Simulation summary

formula; symmetry; system; theory; result
Ga5As3Sb2; R3m; -; PET-MAD-S 1.6+D3(BJ) (machine-learned potential); E_f -0.32 eV atom⁻¹
hexagonal GaMgCe; P-62m; -; r²SCAN; "Ce 5d projected DOS at the Fermi level (states/eV per Ce atom) 0.17; Ce 4f projected DOS at the Fermi level (states/eV per Ce atom) 0.11; Ga 4s projected DOS at the Fermi level (states/eV per Ga atom) 0.001; Ga 4p projected DOS at the Fermi level (states/eV per Ga atom) 0.12"
trigonal NiMg2I6; P-31m; -; r2SCAN+U+rVV10 shifted to the HSE06 gap; "refractive index for 589 nm light polarised normal to the c axis 2.25; real part of the refractive index for E ∥ c at 589 nm 2.18"
Tutton's salt Cs2Mn(SO4)2·6H2O; -; -; r2SCAN+U; effective mass of electrons 0.51 m_e
monoclinic Zn5Ni6Ti; P2/m; -; r²SCAN; "optical reflectivity R at 450 nm 54 %; optical reflectivity R at 550 nm 60 %; optical reflectivity R at 633 nm 61 %; optical reflectivity R at 650 nm 60 %"
Li3SmHo2S6; C2/m; -; r2SCAN shifted to the HSE06 gap; "zero-frequency electronic refractive index 2.33; ε_∞ 5.43; RI at 589 nm 2.45; long-wavelength birefringence 0.099; birefringence at 589 nm 0.120; Abbe value 15"
triclinic Ta2Mg2O7; P-1; hole carriers; r2SCAN+SOC; "max. power factor/τ (T = 300 K) 13 ×10¹⁰ W/(m K² s); max. power factor/τ (T = 600 K) 24 ×10¹⁰ W/(m K² s); max. power factor/τ (T = 900 K) 28 ×10¹⁰ W/(m K² s)"
La2SbN; Pnma; -; r2SCAN+rVV10; "shortest La–N bond length 2.23 Å; shortest La–Sb bond length 3.21 Å"